Calculated properties

crystal  space group  case  functional  result
L12 ZrIr3  Pm-3m  -  optB88-vdW  electronic DOS in a window of about ±0.2 eV centered on the Fermi energy 0.678 states/eV per atom; avg. Fermi velocity vF 5.306 10⁵ m/s
yttrium disilicide  I4/mmm  -  r2SCAN  electronic DOS in a window of about ±0.2 eV centered on the Fermi energy 0.317 states/eV per atom; avg. Fermi velocity vF 8.415 10⁵ m/s; intraband plasma frequency ωp (isotropic average) 5.507 eV; intraband plasma energy for polarisation parallel to the basal plane 5.406 eV; intraband plasma frequency ωp (E ∥ c) 5.702 eV; ρ0λ averaged over transport directions 15.38 10⁻¹⁶ Ω m²
ZrHfN2  P4/mmm  (110)-oriented surface, 9.0 Å slab  PBE  electronic DOS in a window of about ±0.2 eV centered on the Fermi energy 0.383 states/eV per atom
AgSn3  I4/mmm  -  PBE  electronic DOS in a window of about ±0.2 eV centered on the Fermi energy 0.474 states/eV per atom; avg. Fermi velocity vF 9.856 10⁵ m/s